DFT results

| crystal | method | remark | vibrational entropy at 300 K [k_B per atom] | zero-point energy [meV/atom] |
|---|---|---|---|---|
| a-Ge47Te40In13 | r²SCAN+rVV10 | a learned potential made the glass | 5.28 | 22.5 |
| amorphous Al71Ti29 oxide | r²SCAN+rVV10 | a learned potential made the glass | 1.68 | 86.5 |
| a-Te45S35Ge20 | r²SCAN+rVV10 | a learned potential made the glass; the alloy has partly unmixed | 4.86 | 30.4 |
| a-SiO2-B2O3-ZrO2 (25.8 mol% B2O3 and 11.3 mol% ZrO2, balance SiO2) | r²SCAN+rVV10 | a learned potential made the glass | 1.77 | 111 |
| Co54Fe31Hf15 metallic glass | DFT-r2SCAN | a learned potential made the glass; some cells are partly ordered | 3.80 | 34.1 |
| a-Se76Ge24 | r²SCAN+rVV10 | a learned potential made the glass | 4.91 | 28.0 |
| amorphous Zn56Hf24Zr11In9 oxide | r²SCAN+rVV10 | a learned potential made the glass | 2.71 | 61.2 |
| a-Si0.11B0.8N0.09 (1.850 g/cc) | r²SCAN+rVV10 | a learned potential made the glass | 1.189 | 112 |